r²SCAN gives SrBiAsO6 (space group P312) a lattice parameter a of 5.243 Å, a lattice parameter c of 5.381 Å, a volumetric mass density of 6.060 g/cm3 and an average distance from each atom to its closest neighbor of 1.957 Å.

r²SCAN gives the (011) facet of CaYRh2Zn (space group No. 44) (outermost layer Rh, subsurface Ca and, on the other side, outermost layer Zn, subsurface Rh and Y) a γ_avg of 1.21 J m⁻² and a mean direction-averaged surface stress (tensile positive) of 0.8 N/m.

GGA-PBEsol predicts that TaNbCo3Al3 (space group No. 99) ((001) plane strained biaxially by +1%) has a density of states within about 0.2 eV of the Fermi energy of 0.839 states/eV per atom, an E_strained − E_unstrained of 1.489 meV/atom and a mean in-plane stress (negative in compression) of 1.928 GPa.

SOGGA gives La3Fe2N6 (space group No. 139) (in the La3V2N6 lattice) a calculated electronic band gap of 0.00 eV.

r²SCAN gives La3Co2B2N3 (space group No. 139) an avg. Bader charge (La) of 1.75 e, an avg. Bader charge (Co) of -0.16 e, an avg. Bader charge (B) of 0.42 e and an avg. Bader charge (N) of -1.92 e.

r²SCAN gives ScPtSi3 (space group No. 65) a volume-normalized absorption cross section of a small nanosphere in water (400–700 nm) of 12 μm²/μm³ and a volume-normalized absorption cross section of a small nanosphere in water (700–1350 nm) of 5.7 μm²/μm³.

r²SCAN predicts that ZrTiMoPt (space group No. 216) has a shear modulus of 81.0 GPa, an elastic modulus (E) of 213 GPa, a Poisson ratio of 0.31, a volumetric mass density of 10.6 g/cm3, a bulk modulus of 188 GPa and a universal anisotropy of 0.20.

r²SCAN gives the (211) facet of Ta2Si (space group No. 140) a work function of 4.39 eV.

r²SCAN+rVV10 shifted to the HSE06 gap gives Y2GeBr2 (space group No. 164) a n⊥c (λ = 589 nm) of 2.34 and a n (E ∥ c, λ = 589 nm) of 3.15.

r²SCAN gives Mg2AgAlSe4 (space group I-42m) (+1.6% biaxial strain in the (001) plane) a lowest optical phonon frequency at Γ (imaginary shown as negative) of 48.20 cm^-1, a ⟨ε∞⟩ of 5.050, a directionally averaged long-wavelength refractive index of 2.247 and an extraordinary minus ordinary refractive index of -0.072.

r²SCAN + spin-orbit coupling gives OsSbTe (space group No. 14) (remark: The undoped crystal's own electrons and holes change the coefficient by 10 μV/K or more up to 10¹⁹ per cm³ at 900 K, and the second set's often at heavier doping and lower temperature too. Those values hang on the gap, and on giving electrons and holes the same relaxation time. r2SCAN usually makes a gap too narrow. HSE06 gives these bands a gap of 1.34 eV) an intrinsic Seebeck coefficient along the direction of highest electrical conductivity at 600 K of -8 uV/K, an intrinsic Seebeck coefficient along the direction of highest electrical conductivity at 900 K of -50 uV/K, an intrinsic thermopower along the second most conductive direction at 600 K of 231 uV/K, an intrinsic thermopower along the second most conductive direction at 900 K of 176 uV/K, an intrinsic Seebeck coefficient along the least conductive principal axis at 600 K of 3 uV/K and an intrinsic Seebeck coefficient along the least conductive principal axis at 900 K of 42 uV/K.

r²SCAN with hybrid band edges predicts that an a-Zr0.8La0.2O1.63N0.18/GaN stack (remark: a learned potential made the glass) has a valence band discontinuity (barrier for holes) of 0.318 eV.

r²SCAN predicts that TiAu4 (space group I4/m) (+0.8% biaxial strain in the (110) plane) (remark: doubtful: the average over energy may be far from the value at the Fermi level itself, and can even change the other way) has a density of states within about 0.2 eV of the Fermi energy of 0.651 states/eV per atom.

r²SCAN+rVV10 with HSE06 band edges gives the Zn_Mg defect in MgZnSe2 (space group No. 31) (in the growth limit that most favours this defect) a defect formation energy with EF halfway between the VBM and CBM of 0.00 eV.

r²SCAN gives Ba6InGe2 (space group No. 71) a formation energy of -0.51 eV per atom.

r²SCAN gives Ba4Pa3VO12 (space group No. 229) an imaginary part of the dielectric constant due to interband transitions at 3 eV of 0.61 and an imaginary part of the dielectric constant due to interband transitions at 5 eV of 1.3.